Within r²SCAN with HSE06 band edges, an interstitial copper atom in Be2PN3 (#36) is found to have a unpaired electrons (charge +3) of 2, a unpaired electrons (charge +2) of 1, a unpaired electrons (charge +1) of 0.00, a unpaired electrons (charge 0) of 1 and a unpaired electrons (charge -1) of 0.00.

Within HSE, Ag3PSe4 (Pmn21) is found to have a lowest optical phonon at the zone centre (negative if imaginary) of 22.10 cm⁻¹.

Within r²SCAN+rVV10, NiAl(110) on GeO2(0001) (quartz structure) (remark: this method failed its lab check) is found to have a work of separation of 0.30 J/m², a work of adhesion (at most twice the metal's surface energy) of 0.30 J/m² and a contact angle of 148 degrees.

In2Te3 (P3m1) was studied in vdW-DF-C09, where its density of states within about 0.2 eV of the Fermi level equals 0.427 states/eV per atom and its energy relative to the F-43m structure equals 186.4 meV/atom.

Ca4SiP4 (#137) (T/K = 600) was studied in r²SCAN, where its frequency below which heat is carried in 100 nm grains (50%) equals 76 cm-1 and its frequency below which heat is carried in 100 nm grains (90%) equals 167 cm-1.

Within GGA-PBEsol, Sr4Ca2SnGeS8 (C2/m) is found to have a mean electron mass of 0.43 m_e.

O on Bi's site in Hf3Ni4Bi4 (I-42m) (site 4c at 0 0.5 0, in the growth that favours it most) was studied in r²SCAN with HSE06 band edges (remark: further charges may be stable), where its formation energy with Fermi level at valence band top (charge +1) equals 5.43 eV, its formation energy with Fermi level at valence band top (charge 0) equals 5.39 eV, its formation energy with Fermi level at valence band top (charge -1) equals 5.78 eV, its formation energy with Fermi level at valence band top (charge -2) equals 6.53 eV and its formation energy with Fermi level at valence band top (charge -3) equals 7.48 eV.

C9H3FMn2O6 (#15) was studied in r²SCAN+rVV10, where its mean Bader charge (Mn) equals 1.61 e, its mean Bader charge (H) equals 0.10 e, its mean Bader charge (C) equals 0.57 e, its mean Bader charge (O) equals -1.29 e and its mean Bader charge (F) equals -0.84 e.